Computed values

crystal; symmetry; method; CIELAB lightness L*; a* coordinate in CIELAB color space; color parameter b*; colour coordinate C* (CIELAB)
Ge3 Sr1; I4/mmm; DFT (r2SCAN); 83; 1; 7; 7
Au3 In2 Sr2; Cmcm; DFT (r2SCAN); 78; 0.00; 1; 1
B2 Ru1 Y1; Pnma; DFT (r2SCAN); 76; 1; 9; 9
As1 Bi1 Ca4 N1; Cmcm; r2SCAN+rVV10; 45; -4; -18; 18
Nb4 Ta3 W1; P4/mmm; DFT (r2SCAN); 76; 0.00; -1; 1
LaZn11Ge; C2/m; DFT (r2SCAN); 89; -1; 2; 2
Cu1 Ir1 La2; P4/mmm; DFT (r2SCAN); 79; -5; 2; 6
Co4 La1; I4/mmm; DFT (r2SCAN); 79; 1; 1; 1